Computed values

We ran PBEsol on Cu2PbSrSb2 [#164] and found that its lowest optical phonon at the zone centre (negative if imaginary) is 47.98 cm⁻¹.
We ran r2SCAN on a Be–S defect pair (BeSi–SC) in 4H-SiC [#186] and found that its lowest energy found relative to the nearest pair (charge 0, 3.61 Å apart) is 1.65 eV.
When CaMn2C2 [Fddd] is calculated with r2SCAN, the net moment is 0.00 μB per atom.
We ran r2SCAN on MoK2O4 [#12] and found that its mean phonon frequency (K) is 125 cm-1, its mean phonon frequency (Mo) is 287 cm-1 and its mean phonon frequency (O) is 406 cm-1.